First-principles data

| formula | symmetry | system | functional | work function [eV] |
|---|---|---|---|---|
| Mn3As | Cmcm | (010) surface | r2SCAN | 4.16 |
| (023)-oriented Ti4AlN2 surface | Cmcm, No. 63 | - | r2SCAN | 3.61 |
| (110)-oriented MgCo3Al2 surface | P4/mmm, No. 123 | slab thickness = 8.1 Å | LDA | 4.42 |
| Nb6OsPd | Pm-3 | (312) surface | r2SCAN | 3.91 |